DFT results

Q: What does DFT-r2SCAN give for TiFe6Ga [Cmmm]?
A: The energy above the ground-state hull is 33 meV per atom, the crystal binding energy relative to isolated atoms is 4.56 eV/atom, the Fermi-level density of states is 0.40 per eV per atom, the Sommerfeld parameter γ from the bare DOS at EF is 7.52 mJ/(mol K²) and the ρ_calc is 7.58 g cm⁻³.

Task: estimate the r2SCAN, harmonic result for Ho₂O₇Pt₂ pyrochlore (element: Ho).
Answer: r2SCAN ratio of the top to the bottom of the first phonon gap (1 if gapless) 1.03, zero-point energy (r2SCAN) 69.5 meV per atom, r2SCAN vibrational entropy at 298 K 209 J/(mol K), average vibrational frequency of Ho (r2SCAN) 134 cm^-1, holmium mean force constant ⟨F⟩ calculated with r2SCAN 214 N/m and r2SCAN rms vibrational amplitude of Ho per Cartesian direction at 0 K 0.0301 Å

Q: What does DFT-r2SCAN give for BaMgO₅Y₂ [Immm]?
A: The Cv (T = 50 K) is 32.4 J/(mol K), the Cv (T = 100 K) is 84.6 J/(mol K), the Cv (T = 200 K) is 153.0 J/(mol K), the Cv (T = 298 K) is 183.6 J/(mol K), the Cv (T = 600 K) is 212.4 J/(mol K) and the Cv (T = 1000 K) is 219.6 J/(mol K).

Task: estimate the r2SCAN+rVV10 result for BaBiSb [P3m1].
Answer: energy above the ground-state hull 89 meV per atom, crystal binding energy relative to isolated atoms 3.30 eV/atom, Fermi-level density of states 0.18 per eV per atom, Sommerfeld parameter γ from the bare DOS at EF 1.26 mJ/(mol K²), ρ_calc 6.88 g cm⁻³ and spin-orbit-corrected formation energy per atom -0.781 eV/atom

Q: What does DFT-r2SCAN give for Ca3PtO6 [R-3]?
A: The vibrational entropy S_vib at T = 50 K is 11 J/(mol K), the vibrational entropy S_vib at T = 100 K is 44 J/(mol K), the vibrational entropy S_vib at T = 200 K is 128 J/(mol K), the vibrational entropy S_vib at T = 298 K is 200 J/(mol K), the vibrational entropy S_vib at T = 600 K is 354 J/(mol K) and the vibrational entropy S_vib at T = 1000 K is 477 J/(mol K).

Task: estimate the DFT-r2SCAN result for Al₃Ge₃ILi₄O₁₂ [P-43n].
Answer: vibrational entropy S_vib at T = 50 K 34 J/(mol K), vibrational entropy S_vib at T = 100 K 106 J/(mol K), vibrational entropy S_vib at T = 200 K 264 J/(mol K), vibrational entropy S_vib at T = 298 K 407 J/(mol K), vibrational entropy S_vib at T = 600 K 731 J/(mol K) and vibrational entropy S_vib at T = 1000 K 1005 J/(mol K)

Q: What does r2SCAN+rVV10 give for amorphous Si15Ge12Te38Se35 (remark: a learned potential made the glass)?
A: The S_vib at room temperature is 5.03 k_B per atom and the zero-point energy (ZPE) is 29.1 meV per atom.

Task: estimate the PBEsol+DMFT result for BiInNi [F-43m].
Answer: electronic specific heat coefficient 3.486 mJ/(mol K²)

Task: estimate the r2SCAN+rVV10 result for CdHg₃Te₄ [P-43m].
Answer: energy above the ground-state hull 4 meV per atom, crystal binding energy relative to isolated atoms 1.94 eV/atom, Fermi-level density of states 0.002 per eV per atom, Sommerfeld parameter γ from the bare DOS at EF 0.040 mJ/(mol K²), ρ_calc 7.32 g cm⁻³ and spin-orbit-corrected formation energy per atom -0.258 eV/atom

Q: What does DFT-r2SCAN give for Y3In2Al2 [C2/m]?
A: The energy above the ground-state hull is 76 meV per atom, the crystal binding energy relative to isolated atoms is 4.01 eV/atom, the Fermi-level density of states is 0.68 per eV per atom, the Sommerfeld parameter γ from the bare DOS at EF is 11.13 mJ/(mol K²) and the ρ_calc is 5.21 g cm⁻³.

Task: estimate the DFT-r2SCAN result for CoIrZr₂ [Amm2].
Answer: energy above the ground-state hull 84 meV per atom, crystal binding energy relative to isolated atoms 6.37 eV/atom, Fermi-level density of states 0.70 per eV per atom, Sommerfeld parameter γ from the bare DOS at EF 6.56 mJ/(mol K²), ρ_calc 10.25 g cm⁻³ and spin-orbit-corrected formation energy per atom -0.562 eV/atom

Task: estimate the PBEsol+DMFT result for CoGeV [Pnma] (+2% biaxial strain in the (100) plane).
Answer: electronic specific heat coefficient 5.013 mJ/(mol K²)

Q: What does DFT-r2SCAN give for Sr4Pd3In [Pmm2]?
A: The energy above the ground-state hull is 54 meV per atom, the crystal binding energy relative to isolated atoms is 3.31 eV/atom, the Fermi-level density of states is 0.41 per eV per atom, the Sommerfeld parameter γ from the bare DOS at EF is 7.76 mJ/(mol K²) and the ρ_calc is 5.50 g cm⁻³.

Q: What does PBEsol+DMFT at 600 K with a fixed double counting give for YNi9In2 [P4/mbm]?
A: The DMFT magnetic-ion character of the band-edge states (lesser of the two edge values, 0 if there is no gap or a broad band defines it) is 0.00 % and the electronic heat capacity coefficient by DMFT is 53 mJ/(mol K²).

Q: What does DFT-r2SCAN give for Co₅Hf₆ [Immm]?
A: The energy above the ground-state hull is 98 meV per atom, the crystal binding energy relative to isolated atoms is 5.90 eV/atom, the Fermi-level density of states is 0.50 per eV per atom, the Sommerfeld parameter γ from the bare DOS at EF is 13.0 mJ/(mol K²), the ρ_calc is 12.27 g cm⁻³ and the spin-orbit-corrected formation energy per atom is -0.286 eV/atom.

Task: estimate the PBEsol+DMFT at 600 K with a fixed double counting result for NiVY [P-4m2] (double counting: fixed, bands: pbesol, kelvin: 600).
Answer: DMFT magnetic-ion character of the band-edge states (lesser of the two edge values, 0 if there is no gap or a broad band defines it) 0.00 % and electronic heat capacity coefficient by DMFT 14.7 mJ/(mol K²)

Task: estimate the PBEsol+DMFT result for B2 RuAl [Pm-3m] (+4.5% shear strain between [001] and [110]).
Answer: electronic specific heat coefficient 4.578 mJ/(mol K²)

Task: estimate the r2SCAN, quasi-harmonic to first order, at constant pressure, with the electrons' part, if any result for SmFe2Ge2 [I4/mmm].
Answer: heat capacity at constant pressure at room temperature (r2SCAN) 121.0 J/(mol K)

Q: What does DFT-r2SCAN give for Au₂Cu₅Ge [I4/mmm]?
A: The energy above the ground-state hull is 39 meV per atom, the crystal binding energy relative to isolated atoms is 3.77 eV/atom, the Fermi-level density of states is 0.29 per eV per atom, the Sommerfeld parameter γ from the bare DOS at EF is 5.36 mJ/(mol K²), the ρ_calc is 12.08 g cm⁻³ and the spin-orbit-corrected formation energy per atom is -0.003 eV/atom.

Q: What does PBEsol+DMFT give for NiPd₄ [C2/m]?
A: The electronic specific heat coefficient is 39.490 mJ/(mol K²).

Task: estimate the r2SCAN+rVV10 result for LuRb₆S₄ [P6₃mc].
Answer: energy above the ground-state hull 10 meV per atom, crystal binding energy relative to isolated atoms 3.42 eV/atom, Fermi-level density of states 0.11 per eV per atom, Sommerfeld parameter γ from the bare DOS at EF 2.9 mJ/(mol K²) and ρ_calc 3.45 g cm⁻³

Q: What does r2SCAN+rVV10 give for beta-H₂O₈P₂Ti?
A: The Cv (T = 50 K) is 27 J/(mol K), the Cv (T = 100 K) is 72 J/(mol K), the Cv (T = 200 K) is 142 J/(mol K), the Cv (T = 298 K) is 188 J/(mol K), the Cv (T = 600 K) is 260 J/(mol K) and the Cv (T = 1000 K) is 290 J/(mol K).

Q: What does DFT-r2SCAN give for co-substituted Ag₉In₄ (Ni on 18/36 Ag sites, Al on 5/16 In sites) (remark: it fails the test of stability)?
A: The relative volume change upon formation from the pure elements is -7.94 %, the heat of formation (ΔH_form) is -0.129 eV/atom and the energy above the convex hull of competing phases is 0.10 eV/atom.

Task: estimate the DFT-r2SCAN result for Co₂Y₁₃ [P-1].
Answer: energy above the ground-state hull 57 meV per atom, crystal binding energy relative to isolated atoms 4.17 eV/atom, Fermi-level density of states 1.02 per eV per atom, Sommerfeld parameter γ from the bare DOS at EF 36.2 mJ/(mol K²) and ρ_calc 4.61 g cm⁻³